Calculated properties

We ran DFT (PBE) on ordered Al0.25In0.75 (Pm-3m) and found that its density of states within about 0.4 eV of the Fermi level is 0.486 states/eV per atom. We ran DFT (PBEsol) on fcc copper and found that its density of states within about 0.4 eV of the Fermi level is 0.326 states/eV per atom, its shear modulus (Hill average) is 59.13 GPa, its Young's modulus (Hill average) is 158.5 GPa, its elastic constant C11 is 206.0 GPa, its elastic constant C12 is 145.6 GPa and its elastic constant C44 is 92.49 GPa. As measured, it has a shear modulus of 44 GPa (fcc), a Young's modulus of 124 GPa (fcc), a C11 of 168 GPa (fcc, single crystal), a C12 of 119.9 GPa (fcc, single crystal, 298 K, adiabatic) and a C44 of 75.4 GPa (single crystal, 298 K, adiabatic). We ran AM05 on the neutral point defect V_Se in ordered Mg0.5Cd0.5Se0.25Te0.75 (Pmmm) (32-atom supercell) and found that its density of states within about 0.4 eV of the Fermi level is 0.112 states/eV per atom. We ran DFT (PBEsol) on the point defect Au_Pt in geversite (platinum diantimonide) (sublattice concentration 1/8) and found that its density of states within about 0.4 eV of the Fermi level is 0.241 states/eV per atom.